Computed values

[DFT-r2SCAN] Ir5Ge3 (space group Pbam, no. 55), (100) slab: WF = 4.71 eV
[r²SCAN+rVV10 with HSE06 band edges] Rb2Zn2AsP (space group P-6m2), Li on Zn's site, site 1c at 1/3 2/3 0, in the growth that favours it most: formation energy ΔEf with the Fermi level at the center of the bandgap = 0.32 eV
[DFT-r2SCAN] YBSe3 (space group P21/c, no. 14): E_hull = 80 meV per atom, cohesive energy = 4.70 eV per atom, mass density = 4.99 g/cc
[DFT-r2SCAN] InAl4Sb5 (space group I-4, no. 82): K0 = 53 GPa
[DFT-HSE06] TlH2SI (space group Pmma, no. 51): computed monolayer bandgap Eg = 3.19 eV
[DFT-r2SCAN] Li3Zn4NbS8 (space group P-4, no. 81): average volume per atom = 20.5 Å3/atom
[DFT-HSE06] zinc-blende indium phosphide, Zn on the In site adjacent to S on the P site (Zn_In–S_P) (remark: shallow levels aren't counted): charge state with the lowest formation energy at every EF in the gap = 0 e
[DFT-r2SCAN] K2TlAgF6 (space group P21/c, no. 14): average Bader volume of K = 19.6 Å3, average Bader volume of Tl = 15.2 Å3, average Bader volume of Ag = 19.4 Å3, average Bader volume of F = 16.3 Å3
[DFT-r2SCAN] BaAg (space group Cmcm) (remark: metallic, and in good metals electrons carry most of the heat): B/G = 2.11, vl = 2.59 km/s, speed of sound (transverse waves) = 1.40 km/s, mean sound velocity vm = 1.56 km/s, Debye temperature = 140 K, κL,min = 0.27 W/mK
[DFT-PBEsol] MgCd2HgS2Se2 (space group Pm, no. 6): K0 = 55 GPa
[DFT-r2SCAN] Ti4InAsN2 (space group P-6m2, no. 187): average volume per atom = 13.6 Å3/atom
[DFT-r2SCAN] CaAgZnGe2 (space group I-4m2, no. 119): elastic shear modulus = 35.0 GPa, Young modulus = 90.0 GPa, Poisson's ratio ν = 0.29, mass density = 6.03 g/cc, inverse volume compressibility = 70.4 GPa, A^U = 0.40